Calculated properties

Compound, Symmetry, Method, Calculated bandgap [eV]
Al2Hf2O7, C2/m, HSE06, 5.4